r²SCAN+rVV10 gives AgMg(110) deposited on TiN(110) (rock salt type) a work of separation of 2.58 J/m², a work of adhesion (at most twice the metal's surface energy) of 2.18 J/m², a contact angle of 0 degrees and a spacing of 1.94 Å. GGA-PBEsol predicts that orthorhombic ordered Rb0.5K0.5AuSe0.5S0.5 in Amm2, No. 38 (+0.5% (001) biaxial strain) has a volume of 29.7 Å³/atom. r²SCAN gives tetragonal intermetallic Ti12CoIn3 in P4/mmm, No. 123 a magnetisation of 0.63 T and a spin polarisation at Fermi level of 12 %. HSE12 predicts that orthorhombic intermetallic TaPt6Pb in Amm2, No. 38 (+0.5% (100) biaxial strain) has a calculated band gap of 0.00 eV. r²SCAN gives tetragonal ordered ZnIn0.5Ga4.5 in I41/amd, No. 141 an interband ε2 (3 eV) of 8.9 and an interband ε2 (5 eV) of 1.7. r²SCAN+D4 gives orthorhombic niobium telluride NbTe5 (021) in Cmcm, No. 63 a surface energy of 0.24 J/m2. r²SCAN+rVV10 predicts that triclinic C9H7BrCuN3O2 in P-1, No. 2 has an elastic constant (C24) of 7.0 GPa, an elastic constant (C25) of -10.5 GPa, an elastic constant (C26) of -7.8 GPa, an elastic constant (C34) of 20.1 GPa, an elastic constant (C35) of -26.7 GPa and an elastic constant (C36) of -16.1 GPa. r²SCAN gives rhombohedral intermetallic Mg2ZnAl3 in R-3m, No. 166 a width of hyperbolic range of 0.00 eV and a mean interband ε2 from 800 to 2500 nm of 59. LDA gives monoclinic palladium tin sulfide Pd2SnS6 in C2/m, No. 12 a calculated smallest direct gap of 0.771 eV. HSE gives type-II clathrate Si in Fd-3m a calculated least direct gap of 1.98 eV and a calculated band gap with spin-orbit coupling of 1.97 eV. Measurements on Si (diamond structure, Fd-3m) find a band gap of 1.12 eV. Measurements on Si (phase not stated) find a smallest direct gap of 3.4 eV (4.2 K, at the Γ point). r²SCAN+rVV10 with HSE06 band edges predicts that interstitial S in K2AgSbS4 in Pnn2 (remark: further charges may be stable) has a unpaired electrons (charge +1) of 1 and a unpaired electrons (charge 0) of 0.00. revM06 gives Rb3CdH5 in I4/mcm (+2.4% biaxial strain in the (001) plane, other dimensions held) a calculated band gap of 5.66 eV. r²SCAN+rVV10 predicts that monoclinic Tl2HfI2Br4 in C2/m, No. 12 has a mean Bader basin volume (Tl) of 32.6 Å³, a mean Bader basin volume (Hf) of 12.8 Å³, a mean Bader basin volume (I) of 43.8 Å³ and a mean Bader basin volume (Br) of 35.5 Å³. rVV10 gives 4H-GaSe (-1% [11-20] uniaxial strain) a lowest optical phonon at the zone centre (negative if imaginary) of 12.06 cm⁻¹. AM05 gives LaCd2 in Fd-3m a calculated band gap of 0.00 eV. r²SCAN+rVV10 with HSE06 band edges predicts that Li on Ca's site in Ba2CaTe3 in P-3m1 (remark: further charges may be stable) has a transition level above valence band (0/-1) of 0.35 eV and a transition level below conduction band (0/-1) of 1.83 eV.